[r2SCAN meta-GGA] CaMg3Ga in P21/m (remark: metallic, and in good metals electrons carry most of the heat): bulk over shear modulus = 1.45, longitudinal sound speed = 5.43 km/s, transverse sound speed = 3.25 km/s, mean sound speed = 3.60 km/s, Debye temperature = 368 K, minimum lattice thermal conductivity = 0.78 W/(m K)
[r2SCAN meta-GGA] Zr₂Te in C2/m, No. 12 (remark: metallic, and in good metals electrons carry most of the heat): bulk over shear modulus = 3.09, longitudinal sound speed = 4.46 km/s, transverse sound speed = 2.12 km/s, mean sound speed = 2.39 km/s, Debye temperature = 248 K, minimum lattice thermal conductivity = 0.59 W/(m K)